Simulation summary

Compound & Space group & System & Method & Remark & Result \\
\hline
AgRhS$_2$ & R$\bar{3}$m & - & r²SCAN & - & hole effective mass (harmonic mean over directions) 0.923 m_e \\
RaFe2(P2O7)2 & P-1 & - & r2SCAN+U & - & computed minimum direct band gap 2.98 eV; computed E$_g$^SOC 2.96 eV \\
Ca2MgAu3Ge4 & P-4m2 & - & r²SCAN & - & L* (CIELAB colour) 74; a* (CIELAB colour) 2; color parameter b* 3; C* value in CIELAB color space 4 \\
Mg$_7$ZnO$_8$ & Cm & v$_{\mathrm{O}}^{×}$ center (site 7 of 8), 32-atom simulation cell, with respect to the elemental phases & MACE-MPA-0 (machine-learned potential) & - & ΔE$_f$ 6.81 eV \\
MoSi$_2$(101) [I4/mmm]/SiB$_3$(010) [Imma] junction & - & - & r2SCAN+rVV10 & - & minimum distance across the interface d$_{min}$ 2.13 Å; interface dipole -0.282 eV \\
Ca$_5$Si$_2$N$_6$ & C2/m & N$_{\mathrm{Si}}$ center, 4i site at (0.35, 0, 0.93), under the growth conditions most favorable for the defect & r2SCAN with HSE06 band edges & further charges may be stable & ΔH$_f$ (E$_F$ = E$_{VBM}$ + E$_g$/2) 4.16 eV \\
HfTe$_4$ & P4/mcc & (110)-oriented surface & r2SCAN+rVV10 & - & work function 4.55 eV \\
Cu$_4$ZnGe & Cmcm & - & r²SCAN & - & L* (CIELAB colour) 88; a* (CIELAB colour) -1; color parameter b* 6; C* value in CIELAB color space 6 \\
Hf$_4$Ni$_4$BiSb$_3$ & P2$_1$/m & - & rVV10 & - & ΔH$_f$ -0.38 eV per atom \\
Ca3In2As4 & Pnnm & Mg on In's site, in the growth that favours it most & r2SCAN+rVV10 with HSE06 band edges & - & formation energy in the 0 charge state with the Fermi level at the valence band maximum 0.47 eV; formation energy in the -1 charge state with the Fermi level at the valence band maximum 0.48 eV \\
MnBe$_{12}$ & I4/mmm & - & r²SCAN & - & manganese 3d density of states at the Fermi energy per eV per manganese atom 0.68 \\
TbB2C2 & P4/mbm & - & r²SCAN & - & shear modulus G 135 GPa; E-modulus 327 GPa; Poisson ratio 0.21; D$_{calc}$ 6.62 g/cm3; bulk modulus −V(∂P/∂V) 166 GPa; universal anisotropy index A^U 0.86 \\
Sc2TiIr3 & Cmmm & - & r²SCAN & - & magnitude of the Ti quadrupole coupling constant 8.15 MHz; Ti NQR frequency ν$_{NQR}$ (highest line) 1.63 MHz \\
BaGa$_2$GeS$_6$ & P1 & - & r²SCAN & - & average vibrational frequency of the barium atoms 53 cm-1; average vibrational frequency of the gallium atoms 185 cm-1; average vibrational frequency of the germanium atoms 214 cm-1; average vibrational frequency of the sulfur atoms 249 cm-1 \\
Cs$_2$AuICl$_6$ & I4/mmm & - & r2SCAN+rVV10 & - & occupation n_5p per Cs atom 6.0; normalized first moment of the occupied Cs 5p projected density of states about the VBM -8.32 eV; occupation n_5d per Au atom 9.4; normalized first moment of the occupied Au 5d projected density of states about the VBM -3.49 eV; occupation n_5p per I atom 4.2; occupation n_3p per Cl atom 5.5 \\
Cu$_2$In$_2$TeS$_3$ & C2 & - & r2SCAN + spin-orbit coupling & The undoped crystal's own electrons and holes change the coefficient by 10 μV/K or more up to 10¹⁹ per cm³ at 600 K and up to 10²⁰ at 900 K, and the second set's often at heavier doping and lower temperature too. Those values, of which some even have their sign reversed, hang on the gap, and on giving electrons and holes the same relaxation time. r2SCAN usually makes a gap too narrow. HSE06 gives these bands a gap of 1.01 eV & undoped electrical conductivity over relaxation time along the third principal axis at 300 K 0.0028 ×10¹⁸ per Ω m s; undoped electrical conductivity over relaxation time along the third principal axis at 600 K 0.19 ×10¹⁸ per Ω m s; undoped electrical conductivity over relaxation time along the third principal axis at 900 K 0.91 ×10¹⁸ per Ω m s \\
BaCa$_6$O(AsO$_4$)$_4$ & R$\bar{3}$m & - & r²SCAN & - & average Bader charge of Ba 1.71 e; average Bader charge of Ca 1.63 e; average Bader charge of As 2.80 e; average Bader charge of O -1.33 e \\
Ca$_5$LaS$_6$ & C2/m & - & r²SCAN & - & volume 23.5 Å³ per atom \\
Y$_4$SeS$_3$ & Pm$\bar{3}$m & - & r²SCAN & - & unscreened intraband plasma energy 6.60 eV; lowest plasmon energy ħω_pl 2.99 eV; width of the transparent region above the plasmon frequency 0.00 eV; plasmonic quality factor −ε$_1$/ε$_2$ at 633 nm 4.1; solar absorptance of an opaque sample 22 %; fraction of daylight transmitted by a 10-nm-thick film 79 % \\
Cs2BaPbSb2 & Pmc21 & - & r2SCAN+rVV10 & - & a-axis hole mass m$_h$,a 0.47 m_e; hole effective mass along b 0.61 m_e; hole effective mass along the c axis 0.72 m_e \\
Ba$_2$SrTeO$_6$ & R$\bar{3}$ & O$_{\mathrm{i}}$ center & r2SCAN with HSE06 band edges & - & donor level (+/0) above E$_v$ 1.00 eV; donor level (+/0) below E$_c$ 4.28 eV; transition level (0/2-) above E$_v$ 3.30 eV; transition level (0/2-) below E$_c$ 1.98 eV \\
ZrCo$_2$Ge$_2$ & I4/mmm & - & r²SCAN & - & mean Co spin magnetic moment including the spin polarization it induces 0.70 Bohr magnetons \\
V$_6$MnGa & Pm$\bar{3}$ & - & r2SCAN + spin-orbit coupling & - & m$_{orb}$(V) for M ∥ a -0.007 Bohr magnetons \\
YTaRu$_4$Sn$_2$ & P4/mmm & temperature: 300 & Boltzmann equation in PET-MAD, on a structure that the potential relaxed and DFT didn't & without scattering by electrons & average κ$_L$ at 300 K (MLIP, BTE) 13.66 W/m·K; largest eigenvalue of the κ$_l$ tensor at 300 K (MLIP + BTE) 15.43 W/m·K; smallest principal value of the MLIP-based BTE lattice thermal conductivity tensor at 300 K 10.11 W/m·K; MLIP-based Boltzmann-transport lattice thermal conductivity anisotropy (highest/lowest direction) at 300 K 1.53; average isotopically pure lattice thermal conductivity at 300 K (BTE, machine-learning potential) 15.40 W/m·K; a-axis lattice thermal conductivity at 300 K (BTE, machine-learned potential) 15.43 W/m·K \\
C$_{13}$H$_{13}$CuKN$_2$O$_3$S & P$\bar{1}$ & - & r2SCAN+rVV10 & - & n-type DOS effective mass 9.9 m_e; effective conduction band density of states (300 K) 7.8e+20 cm⁻³; energy of the next same-spin conduction band above the lowest conduction band 0.00 eV; separation between E$_c$↑ and E$_c$↓ 0.91 eV; m$_h$* 15 m_e; hole DOS effective mass 12 m_e \\
film of Ba$_5$Sb$_4$(100) [Cmce] on CaS(100) [Fm$\bar{3}$m] & - & - & r2SCAN+rVV10 with HSE06 band edges & - & VBO (Ba$_5$Sb$_4$ relative to CaS) 1.93 eV; CBO (Ba$_5$Sb$_4$ relative to CaS) -0.75 eV \\
NbVP & P$\bar{6}$2m & - & r²SCAN & metallic, and in good metals electrons carry most of the heat & K/μ 1.87; P-wave velocity V$_P$ 7.46 km/s; shear wave velocity 4.17 km/s; mean sound velocity v$_m$ 4.64 km/s; Debye temperature θ$_D$ 575 K; κ$_{ph}$,min 1.5 W/m·K \\
AgSn$_3$Se$_4$ & Cmmm & - & r2SCAN+rVV10 & - & ΔH$_f$ -0.38 eV per atom \\
ZnNiGeO$_4$ & P4$_1$22 & - & r2SCAN+U & - & average on-site IFC (Zn) 169 N/m; average on-site IFC (Ni) 242 N/m; average on-site IFC (Ge) 427 N/m; average on-site IFC (O) 249 N/m \\
MgZr$_3$O & Cmcm & - & r²SCAN & - & volume 18.5 Å³ per atom \\
Ti$_2$GaGe$_3$ & Amm2 & (001) biaxial strain, ε = +1.6% & r²SCAN & - & lowest zone-center optical phonon frequency (negative if imaginary) 98.32 cm-1 \\
BaBi$_5$ & Cmmm & - & r2SCAN+rVV10 & - & principal component of the electric field gradient at the barium site -4.12 ×10²¹ V/m²; EFG asymmetry parameter η at the Ba site 0.89; magnitude of the Ba quadrupole coupling constant 23.5 MHz; Ba NQR frequency ν$_{NQR}$ (highest line) 13.2 MHz \\